At the r2SCAN+rVV10 level, amorphous Al43B31Si18Ba8 oxynitride with 34% N (remark: a learned potential made the glass) shows a vibrational entropy at 300 K of 1.61 k_B per atom and a zero-point energy of 105 meV/atom.

At the DFT (r2SCAN) level, orthorhombic PdSiSrZn<sub>2</sub> (space group Imm2, No. 44) shows an energy above hull of 60 meV/atom, a cohesive energy of 3.19 eV/atom, a states at Fermi level of 0.42 per eV per atom, an unenhanced Sommerfeld coefficient of 4.90 mJ/(mol K²) and a density of 6.08 g/cm³.

According to DFT (r2SCAN), tetragonal AgCo<sub>2</sub>Ti<sub>2</sub> (space group P4/mbm, No. 127) has an energy above hull of 194 meV/atom, a cohesive energy of 4.47 eV/atom, a states at Fermi level of 0.55 per eV per atom, an unenhanced Sommerfeld coefficient of 6.45 mJ/(mol K²) and a density of 7.70 g/cm³.

According to DFT (r2SCAN), monoclinic MgS<sub>8</sub>Zr<sub>4</sub> (space group C2/m, No. 12) has an energy above hull of 19 meV/atom, a cohesive energy of 5.49 eV/atom, a states at Fermi level of 0.39 per eV per atom, an unenhanced Sommerfeld coefficient of 11.8 mJ/(mol K²) and a density of 3.76 g/cm³.

According to PBEsol+DMFT, monoclinic Se<sub>5</sub>TeV<sub>3</sub> (space group Cm, No. 8) has an electronic heat capacity coefficient γ of 21.915 mJ/(mol K²).

According to r2SCAN+rVV10, tetragonal AuLaSe (space group P4/nmm, No. 129) has an energy above hull of 66 meV/atom, a cohesive energy of 5.16 eV/atom, a states at Fermi level of 0.16 per eV per atom, an unenhanced Sommerfeld coefficient of 1.17 mJ/(mol K²), a density of 9.07 g/cm³ and a formation energy with spin-orbit coupling of -1.563 eV/atom.

At the DFT (r2SCAN) level, tetragonal Au<sub>3</sub>Mn (space group I4/mmm, No. 139) shows an energy above hull of 16 meV/atom, a cohesive energy of 3.60 eV/atom, a states at Fermi level of 0.35 per eV per atom, an unenhanced Sommerfeld coefficient of 3.28 mJ/(mol K²), a density of 15.77 g/cm³ and a formation energy with spin-orbit coupling of -0.232 eV/atom.

According to DFT (r2SCAN), cubic Fe<sub>7</sub>Ge<sub>6</sub>Ta<sub>4</sub> (space group Im-3m, No. 229) has an energy above hull of 105 meV/atom, a cohesive energy of 5.27 eV/atom, a states at Fermi level of 0.41 per eV per atom, an unenhanced Sommerfeld coefficient of 16.3 mJ/(mol K²), a density of 10.97 g/cm³ and a formation energy with spin-orbit coupling of -0.105 eV/atom.

According to DFT (r2SCAN), amorphous Fe67P18Si10Ni5 (remark: a learned potential made the glass) has a vibrational entropy at 300 K of 3.31 k_B per atom and a zero-point energy of 41.9 meV/atom.

According to r2SCAN, harmonic, monoclinic GaMg<sub>2</sub>N<sub>4</sub>Sb (space group Pc, No. 7) has a ratio of the lowest phonon gap's upper edge to its lower (1 if there is no gap) by r2SCAN of 1.16, a zero-point energy by r2SCAN of 76.3 meV per atom and a vibrational entropy at 298 K by r2SCAN of 128.0 J/(mol K).

At the r2SCAN+U+rVV10 level, EuCr2F12 (space group P-1) shows an energy above hull of 45 meV/atom, a states at Fermi level of 0.44 per eV per atom, an unenhanced Sommerfeld coefficient of 15.5 mJ/(mol K²) and a density of 4.51 g/cm³.

At the a learned potential, quasi-harmonic to first order, at constant pressure, on a structure that the potential relaxed and DFT didn't level, monoclinic Ga<sub>2</sub>O<sub>7</sub>Si<sub>2</sub> (space group C2/c, No. 15) shows a heat capacity at constant pressure at 300 K by a learned potential of 177 J/(mol K).

At the DFT (r2SCAN) level, orthorhombic BiPd<sub>8</sub>Sn<sub>2</sub> (space group Immm, No. 71) shows an energy above hull of 48 meV/atom, a cohesive energy of 4.17 eV/atom, a states at Fermi level of 0.38 per eV per atom, an unenhanced Sommerfeld coefficient of 9.8 mJ/(mol K²), a density of 11.35 g/cm³ and a formation energy with spin-orbit coupling of -0.366 eV/atom.

At the DFT (r2SCAN) level, tetragonal GaPd<sub>3</sub>Pt<sub>12</sub> (space group P4/mmm, No. 123) shows an energy above hull of 8 meV/atom, a cohesive energy of 5.34 eV/atom, a states at Fermi level of 1.34 per eV per atom, an unenhanced Sommerfeld coefficient of 50.7 mJ/(mol K²), a density of 18.76 g/cm³ and a formation energy with spin-orbit coupling of -0.127 eV/atom.

According to PBEsol+DMFT, tetragonal Co<sub>2</sub>Ni<sub>2</sub>Pd (space group I4/mmm, No. 139) has an electronic heat capacity coefficient γ of 144.00 mJ/(mol K²).

At the DFT (r2SCAN) level, orthorhombic BaMgPd (space group Pnma, No. 62) shows an energy above hull of 15 meV/atom, a cohesive energy of 3.10 eV/atom, a states at Fermi level of 0.42 per eV per atom, an unenhanced Sommerfeld coefficient of 2.97 mJ/(mol K²) and a density of 5.35 g/cm³.

At the DFT (r2SCAN) level, orthorhombic CoHoSn (space group Pnma, No. 62) shows an energy above hull of 39 meV/atom, a states at Fermi level of 0.52 per eV per atom, an unenhanced Sommerfeld coefficient of 3.69 mJ/(mol K²), a density of 9.19 g/cm³, a net moment without 4f moments of 0.00 μB per formula unit and a formation energy with spin-orbit coupling of -0.505 eV/atom.

According to r2SCAN+U+rVV10, rhombohedral FeC<sub>4</sub>O<sub>4</sub>·2H<sub>2</sub>O (space group R-3, No. 148) has an isochoric heat capacity (50 K) of 38 J/(mol K), an isochoric heat capacity (100 K) of 86 J/(mol K), an isochoric heat capacity (200 K) of 147 J/(mol K), an isochoric heat capacity (298 K) of 192 J/(mol K), an isochoric heat capacity (600 K) of 270 J/(mol K) and an isochoric heat capacity (1000 K) of 314 J/(mol K).

At the DFT (r2SCAN) level, FeP3 (space group Im-3) shows an energy above hull of 96 meV/atom, a cohesive energy of 3.99 eV/atom, a states at Fermi level of 0.17 per eV per atom, an unenhanced Sommerfeld coefficient of 1.56 mJ/(mol K²) and a density of 4.19 g/cm³.

At the PBEsol+DMFT level, cubic Cu<sub>3</sub>Ti (space group Pm-3m, No. 221) shows an electronic heat capacity coefficient γ of 24.460 mJ/(mol K²).

According to DFT (r2SCAN), tetragonal Hf<sub>2</sub>PdV (space group P4/mmm, No. 123) has an energy above hull of 12 meV/atom, a cohesive energy of 5.75 eV/atom, a states at Fermi level of 0.83 per eV per atom, an unenhanced Sommerfeld coefficient of 7.80 mJ/(mol K²), a density of 11.86 g/cm³ and a formation energy with spin-orbit coupling of -0.379 eV/atom.

In experiments on O4ScV (zircon, I41/amd), the linear thermal expansion coefficient is 4.05 10⁻⁶/K (along a, 293 to 1473 K, high-temperature XRD). According to PET-OMAD-S (machine-learned potential), scheelite O<sub>4</sub>ScV has a mean linear thermal expansion coefficient at 300 K of 6.935 10⁻⁶/K, a mean Grüneisen parameter at 300 K of 1.160, a heat capacity at constant pressure at 300 K of 111.54 J/(mol K) and an entropy at 298.15 K of 103.50 J/(mol K).

At the r2SCAN+U level, Mg14ZnFeO16 (space group Pmmm) shows a vibrational entropy (50 K) of 6 J/(mol K), a vibrational entropy (100 K) of 54 J/(mol K), a vibrational entropy (200 K) of 256 J/(mol K), a vibrational entropy (298 K) of 467 J/(mol K), a vibrational entropy (600 K) of 944 J/(mol K) and a vibrational entropy (1000 K) of 1331 J/(mol K).

According to DFT (r2SCAN), orthorhombic RhSnY (space group Pnma, No. 62) has an energy above hull of 0.0 meV/atom, a cohesive energy of 5.22 eV/atom, a states at Fermi level of 0.52 per eV per atom, an unenhanced Sommerfeld coefficient of 3.63 mJ/(mol K²), a density of 8.12 g/cm³ and a formation energy with spin-orbit coupling of -0.946 eV/atom.